Simulation summary

Crystal & Symmetry & System & Functional & Remark & Result \\
\hline
monoclinic TiAl2 & P2_1/m & - & HISS & - & density of states within about 0.2 eV of the Fermi energy 0.380 states/eV per atom \\
cubic Hg7Al & Fm-3m & - & DFT (LDA) & - & density of states within about 0.2 eV of the Fermi energy 0.291 states/eV per atom \\
MnNi6Hg & P4/mmm & - & vdW-DF & - & density of states within about 0.2 eV of the Fermi energy 1.078 states/eV per atom; near-E_F spin polarization -30.72 %; largest local magnetic moment (spin contribution) 3.184 μB \\
tetragonal Zr2TaCu3 & P4/mmm & - & DFT (PBEsol) & - & density of states within about 0.2 eV of the Fermi energy 0.999 states/eV per atom; modulus of rigidity (Hill average) 31.69 GPa; Hill-averaged Young's modulus 88.79 GPa; elastic tensor component C11 167.9 GPa; elastic tensor component C12 144.6 GPa; elastic tensor component C13 135.0 GPa \\
(0 1 0)-oriented orthorhombic FeCo2B surface & Pnma & film thickness 6.5 Å & DFT (PBEsol) & - & density of states within about 0.2 eV of the Fermi energy 0.974 states/eV per atom; near-E_F spin polarization -56.40 %; largest local magnetic moment (spin contribution) 2.297 μB \\
InPS2 & R-3m & - & DFT (PBEsol) & - & density of states within about 0.2 eV of the Fermi energy 0.229 states/eV per atom; average electron speed at the Fermi level 6.842 10⁵ m/s \\
tetragonal Zr2HgGa & P4/mmm & - & rSCAN & - & density of states within about 0.2 eV of the Fermi energy 0.706 states/eV per atom; average electron speed at the Fermi level 4.280 10⁵ m/s \\
orthorhombic MnCoIrSn & Pmmm & - & optB88-vdW & - & density of states within about 0.2 eV of the Fermi energy 0.695 states/eV per atom; average electron speed at the Fermi level 2.331 10⁵ m/s; near-E_F spin polarization 10.21 %; largest local magnetic moment (spin contribution) 3.350 μB \\
tetragonal CaMgZn2Cd & I-4m2 & - & hybrid DFT (HSE06) & - & density of states within about 0.2 eV of the Fermi energy 0.442 states/eV per atom \\
(0 1 0)-oriented orthorhombic ordered LaGa0.5Al2.5 surface & Amm2 & film thickness 13.2 Å & N12 & doubtful & density of states within about 0.2 eV of the Fermi energy 0.540 states/eV per atom \\
Zr3HfZn4 & P4/mmm & - & hybrid DFT (HSE06) & - & density of states within about 0.2 eV of the Fermi energy 0.186 states/eV per atom \\
Cu7Cd & Fm-3m & +1.5% uniaxial strain along [001] & vdW-DF-cx & - & density of states within about 0.2 eV of the Fermi energy 0.313 states/eV per atom \\
cubic Mn2RuSn & F-43m & - & DFT (PBEsol) & doubtful & density of states within about 0.2 eV of the Fermi energy 0.558 states/eV per atom; average electron speed at the Fermi level 1.883 10⁵ m/s; near-E_F spin polarization 84.17 %; largest local magnetic moment (spin contribution) 3.177 μB \\
P & Pm-3m & at 5 GPa & rVV10 & - & density of states within about 0.2 eV of the Fermi energy 0.325 states/eV per atom; average electron speed at the Fermi level 15.47 10⁵ m/s \\
Sr2Fe2OSe2F2 & I4/mmm & at 12 GPa & rVV10 & - & density of states within about 0.2 eV of the Fermi energy 0.518 states/eV per atom; near-E_F spin polarization 7.79 %; largest local magnetic moment (spin contribution) 2.909 μB \\
cubic FeCo2Ga & Fm-3m & - & r2SCAN+SOC & - & density of states within about 0.2 eV of the Fermi energy 0.410 states/eV per atom; largest local magnetic moment (spin contribution) 2.916 μB; magnitude of the largest atomic orbital magnetic moment 0.041 μB \\
orthorhombic ordered Hf0.5Ti0.5PdW & Imm2 & - & DFT (PBEsol) & - & density of states within about 0.2 eV of the Fermi energy 1.034 states/eV per atom \\
MoNi & Pmma & - & rVV10 & - & density of states within about 0.2 eV of the Fermi energy 0.942 states/eV per atom; average electron speed at the Fermi level 3.244 10⁵ m/s \\
tetragonal HfCuAl5 & P4/mmm & - & hybrid DFT (HSE06) & - & density of states within about 0.2 eV of the Fermi energy 0.401 states/eV per atom \\
tetragonal In4GeS3 & I4/mmm & - & PBEsol+D3(BJ) & - & density of states within about 0.2 eV of the Fermi energy 0.265 states/eV per atom \\
monoclinic Y3Mg4Al2 & C2/m & lattice parameters set to Y3In4Al2 values & DFT (LDA) & - & density of states within about 0.2 eV of the Fermi energy 0.740 states/eV per atom \\
gamma TiAl & - & uniaxial strain ∥ [001]: -0.5% & hybrid DFT (HSE06) & - & density of states within about 0.2 eV of the Fermi energy 0.554 states/eV per atom; average electron speed at the Fermi level 5.436 10⁵ m/s; E(ε) − E(0) 0.237 meV/atom; tension-positive uniaxial stress -0.882 GPa \\
Ta5Cr2 & C2/m & on the lattice of Ta5Mo2 & r2SCAN+rVV10 & - & density of states within about 0.2 eV of the Fermi energy 0.971 states/eV per atom \\
tetragonal LaPdMnGe2 & I-4m2 & +1% equibiaxial strain in (110) & hybrid DFT (HSE06) & - & density of states within about 0.2 eV of the Fermi energy 0.245 states/eV per atom; near-E_F spin polarization 11.07 %; largest local magnetic moment (spin contribution) 4.324 μB; E(ε) − E(0) 2.107 meV/atom; average in-plane stress (σ_xx + σ_yy)/2 (tensile > 0) 1.726 GPa \\
V2ZnO & Cmcm & on the lattice of Ti2ZnO & DFT (r2SCAN) & - & density of states within about 0.2 eV of the Fermi energy 0.604 states/eV per atom \\
trigonal SnPbGe2Te6 & P312 & -0.5% equibiaxial strain in (0001) & HSE12s+SOC & - & density of states within about 0.2 eV of the Fermi energy 0.243 states/eV per atom \\
orthorhombic HfRuVN3 & Imm2 & - & DFT (LDA) & - & density of states within about 0.2 eV of the Fermi energy 0.430 states/eV per atom \\
(0 0 1)-oriented monoclinic Co5Ni2 surface & C2/m & film thickness 10.8 Å & hybrid DFT (HSE06) & - & density of states within about 0.2 eV of the Fermi energy 0.353 states/eV per atom; near-E_F spin polarization -37.64 %; largest local magnetic moment (spin contribution) 2.137 μB \\
(1 1 0)-oriented tetragonal YAgCu surface & I4mm & film thickness 7.5 Å & DFT (r2SCAN) & - & density of states within about 0.2 eV of the Fermi energy 0.688 states/eV per atom \\
CaLu2Ru & P4/mmm & on the lattice of CaY2Ru & optB88-vdW & - & density of states within about 0.2 eV of the Fermi energy 0.688 states/eV per atom \\
TaRh4Al5 & P4/mmm & (110) surface, 6.2 Å film & SG4 & - & density of states within about 0.2 eV of the Fermi energy 0.668 states/eV per atom \\
LaCu2Ga3 & P6/mmm & - & DFT (LDA) & - & density of states within about 0.2 eV of the Fermi energy 0.302 states/eV per atom \\